Simulation summary

Fe₃₈O₃₉ (space group No. 2)
functional: r2SCAN+U
total spin moment per formula unit: 0.00 μB